Calculated properties

BaAs2P (C2/m) | r²SCAN + SOC (remark: The undoped crystal's own electrons and holes change the coefficient by 10 μV/K or more up to 10¹⁸ per cm³ at 600 K and up to 10¹⁹ at 900 K, and the second set's often at heavier doping and lower temperature too. Those values, of which some even have their sign reversed, hang on the gap, and on giving electrons and holes the same relaxation time. r2SCAN usually makes a gap too narrow. HSE06 gives these bands a gap of 0.91 eV) | undoped electrical conductivity over relaxation time along the best-conducting direction at 300 K 2.2e-05 ×10¹⁸ per Ω m s | undoped electrical conductivity over relaxation time along the best-conducting direction at 600 K 0.024 ×10¹⁸ per Ω m s | undoped electrical conductivity over relaxation time along the best-conducting direction at 900 K 0.32 ×10¹⁸ per Ω m s | σ/τ (no doping, second principal direction, T = 300 K) 6.9e-06 ×10¹⁸ per Ω m s | σ/τ (no doping, second principal direction, T = 600 K) 0.0090 ×10¹⁸ per Ω m s | σ/τ (no doping, second principal direction, T = 900 K) 0.14 ×10¹⁸ per Ω m s
CuHg$_{2}$AlSe$_{4}$ (I-4, no. 82) | HSE06 + SOC | conductivity-to-relaxation-time ratio (undoped, a direction, 600 K) 0.0015 ×10¹⁸ per Ω m s | conductivity-to-relaxation-time ratio (undoped, a direction, 900 K) 0.041 ×10¹⁸ per Ω m s | undoped electrical conductivity over relaxation time along the c axis at 600 K 0.0014 ×10¹⁸ per Ω m s | undoped electrical conductivity over relaxation time along the c axis at 900 K 0.037 ×10¹⁸ per Ω m s
Ru$_{2}$Ge$_{3}$ (P-4c2, no. 116) | r²SCAN + SOC (remark: The undoped crystal's own electrons and holes change the coefficient by 10 μV/K or more up to 10¹⁸ per cm³ at 600 K and up to 10¹⁹ at 900 K, and the second set's often at heavier doping and lower temperature too. Those values hang on the gap, and on giving electrons and holes the same relaxation time. HSE06 gives these bands a gap of 0.78 eV) | conductivity-to-relaxation-time ratio (undoped, a direction, 300 K) 0.00029 ×10¹⁸ per Ω m s | conductivity-to-relaxation-time ratio (undoped, a direction, 600 K) 0.069 ×10¹⁸ per Ω m s | conductivity-to-relaxation-time ratio (undoped, a direction, 900 K) 0.52 ×10¹⁸ per Ω m s | undoped electrical conductivity over relaxation time along the c axis at 300 K 0.00069 ×10¹⁸ per Ω m s | undoped electrical conductivity over relaxation time along the c axis at 600 K 0.16 ×10¹⁸ per Ω m s | undoped electrical conductivity over relaxation time along the c axis at 900 K 1.2 ×10¹⁸ per Ω m s
YP$_{7}$ (P2$_{1}$/c, no. 14) | HSE06 + SOC | intrinsic σ/τ at 600 K 0.00020 ×10¹⁸ per Ω m s | intrinsic σ/τ at 900 K 0.013 ×10¹⁸ per Ω m s
Nb3TeCl7 (P-3m1) | HSE06 + SOC (remark: The electrons are so heavy that they may hop rather than move in bands, which the calculation assumes) | conductivity-to-relaxation-time ratio (undoped, a direction, 900 K) 0.00059 ×10¹⁸ per Ω m s | undoped electrical conductivity over relaxation time along the c axis at 900 K 0.00019 ×10¹⁸ per Ω m s
In4SnS8 (R3m) | HSE06 + SOC | conductivity-to-relaxation-time ratio (undoped, a direction, 900 K) 0.0088 ×10¹⁸ per Ω m s | undoped electrical conductivity over relaxation time along the c axis at 900 K 0.0067 ×10¹⁸ per Ω m s
Cu₂HgSnTe₃Se (No. 8) | r²SCAN + SOC (remark: The undoped crystal's own electrons and holes change the coefficient by 10 μV/K or more up to 10²⁰ per cm³ at 300 K, up to 10²⁰ at 600 K and up to 10²⁰ at 900 K, and the second set's often at heavier doping and lower temperature too. Those values, of which some even have their sign reversed, hang on the overlap, and on giving electrons and holes the same relaxation time. r2SCAN can close a real gap. HSE06 gives these bands a gap of 0.15 eV) | intrinsic σ/τ at 300 K 6.6 ×10¹⁸ per Ω m s | intrinsic σ/τ at 600 K 8.5 ×10¹⁸ per Ω m s | intrinsic σ/τ at 900 K 11 ×10¹⁸ per Ω m s
Ag3SbSe4 (I-42m) | r²SCAN + SOC (remark: The undoped crystal's own electrons and holes change the coefficient by 10 μV/K or more up to 10¹⁹ per cm³ at 300 K, up to 10²⁰ at 600 K and up to 10²⁰ at 900 K, and the second set's often at heavier doping and lower temperature too. Those values, of which some even have their sign reversed, hang on the gap, and on giving electrons and holes the same relaxation time. r2SCAN can close a real gap. HSE06 gives these bands a gap of 0.45 eV) | conductivity-to-relaxation-time ratio (undoped, a direction, 300 K) 0.55 ×10¹⁸ per Ω m s | conductivity-to-relaxation-time ratio (undoped, a direction, 600 K) 1.6 ×10¹⁸ per Ω m s | conductivity-to-relaxation-time ratio (undoped, a direction, 900 K) 3.4 ×10¹⁸ per Ω m s | undoped electrical conductivity over relaxation time along the c axis at 300 K 0.54 ×10¹⁸ per Ω m s | undoped electrical conductivity over relaxation time along the c axis at 600 K 1.6 ×10¹⁸ per Ω m s | undoped electrical conductivity over relaxation time along the c axis at 900 K 3.2 ×10¹⁸ per Ω m s
monoclinic SiAs (C2/m) | r²SCAN + SOC (remark: The undoped crystal's own electrons and holes change the coefficient by 10 μV/K or more up to 10¹⁸ per cm³ at 900 K, and the second set's often at heavier doping and lower temperature too. Those values hang on the gap, and on giving electrons and holes the same relaxation time. r2SCAN usually makes a gap too narrow. HSE06 gives these bands a gap of 1.52 eV) | undoped electrical conductivity over relaxation time along the best-conducting direction at 600 K 0.00013 ×10¹⁸ per Ω m s | undoped electrical conductivity over relaxation time along the best-conducting direction at 900 K 0.011 ×10¹⁸ per Ω m s | σ/τ (no doping, second principal direction, T = 600 K) 9.9e-05 ×10¹⁸ per Ω m s | σ/τ (no doping, second principal direction, T = 900 K) 0.0095 ×10¹⁸ per Ω m s | smallest principal value of intrinsic σ/τ at 600 K 7.3e-05 ×10¹⁸ per Ω m s | smallest principal value of intrinsic σ/τ at 900 K 0.0052 ×10¹⁸ per Ω m s
BaLaCuSe$_{3}$ (Cmcm, no. 63) | HSE06 + SOC | intrinsic σ/τ at 900 K 4.7e-05 ×10¹⁸ per Ω m s
Hf$_{2}$ZrNiPd$_{3}$As$_{4}$ (Pm, no. 6) | HSE06 + SOC | intrinsic σ/τ at 300 K 20 ×10¹⁸ per Ω m s | intrinsic σ/τ at 600 K 22 ×10¹⁸ per Ω m s | intrinsic σ/τ at 900 K 25 ×10¹⁸ per Ω m s
BeAs$_{2}$ (C2/c, no. 15) | HSE06 + SOC | undoped electrical conductivity over relaxation time along the best-conducting direction at 600 K 0.00097 ×10¹⁸ per Ω m s | undoped electrical conductivity over relaxation time along the best-conducting direction at 900 K 0.038 ×10¹⁸ per Ω m s | σ/τ (no doping, second principal direction, T = 600 K) 0.00074 ×10¹⁸ per Ω m s | σ/τ (no doping, second principal direction, T = 900 K) 0.030 ×10¹⁸ per Ω m s | smallest principal value of intrinsic σ/τ at 600 K 0.00069 ×10¹⁸ per Ω m s | smallest principal value of intrinsic σ/τ at 900 K 0.027 ×10¹⁸ per Ω m s
Hg$_{2}$ZnO$_{3}$ (Cmc2$_{1}$, no. 36) | r²SCAN + SOC (remark: The undoped crystal's own electrons and holes change the coefficient by 10 μV/K or more up to 10²⁰ per cm³ at 300 K, up to 10²⁰ at 600 K and up to 10²¹ at 900 K, and the second set's often at heavier doping and lower temperature too. Those values, of which some even have their sign reversed, hang on the gap, and on giving electrons and holes the same relaxation time. r2SCAN usually makes a gap too narrow. HSE06 gives these bands a gap of 0.08 eV) | intrinsic σ/τ at 300 K 0.97 ×10¹⁸ per Ω m s | intrinsic σ/τ at 600 K 3.6 ×10¹⁸ per Ω m s | intrinsic σ/τ at 900 K 7.1 ×10¹⁸ per Ω m s
Bi3InTe6 (R3m) | HSE06 + SOC | intrinsic σ/τ at 300 K 0.73 ×10¹⁸ per Ω m s | intrinsic σ/τ at 600 K 1.9 ×10¹⁸ per Ω m s | intrinsic σ/τ at 900 K 3.3 ×10¹⁸ per Ω m s
Bi$_{2}$Se$_{2}$S (Immm, no. 71) | HSE06 + SOC | intrinsic σ/τ at 300 K 0.20 ×10¹⁸ per Ω m s | intrinsic σ/τ at 600 K 1.7 ×10¹⁸ per Ω m s | intrinsic σ/τ at 900 K 5.1 ×10¹⁸ per Ω m s
SrCd$_{2}$Sb$_{2}$ (P-3m1, no. 164) | r²SCAN + SOC (remark: The undoped crystal's own electrons and holes change the coefficient by 10 μV/K or more up to 10¹⁸ per cm³ at 300 K, up to 10¹⁹ at 600 K and up to 10¹⁹ at 900 K, and the second set's often at heavier doping and lower temperature too. Those values, of which some even have their sign reversed, hang on the gap, and on giving electrons and holes the same relaxation time. r2SCAN usually makes a gap too narrow. HSE06 gives these bands a gap of 0.40 eV) | conductivity-to-relaxation-time ratio (undoped, a direction, 300 K) 0.054 ×10¹⁸ per Ω m s | conductivity-to-relaxation-time ratio (undoped, a direction, 600 K) 0.83 ×10¹⁸ per Ω m s | conductivity-to-relaxation-time ratio (undoped, a direction, 900 K) 2.7 ×10¹⁸ per Ω m s | undoped electrical conductivity over relaxation time along the c axis at 300 K 0.0089 ×10¹⁸ per Ω m s | undoped electrical conductivity over relaxation time along the c axis at 600 K 0.18 ×10¹⁸ per Ω m s | undoped electrical conductivity over relaxation time along the c axis at 900 K 0.68 ×10¹⁸ per Ω m s